First-principles data

According to r²SCAN+rVV10, indium telluride (InTe$_{5}$) in Cm has a density of 6.66 g/cc, an energy above the lowest-energy combination of other phases of 97 meV atom⁻¹, an atomization energy per atom of 2.61 eV per atom and a N(E$_{F}$) of 0.62 per eV per atom.